Calculated properties

* (001)-oriented monoclinic Ni3Pt11 surface [P2/m], slab: large: r2SCAN meta-GGA r2SCAN-calculated adsorption energy E_ads for H2O -0.57 eV, r2SCAN-calculated adsorption energy E_ads for NH3 -1.19 eV, adsorption energy of H2O relative to that of NH3 at the r²SCAN level 0.62 eV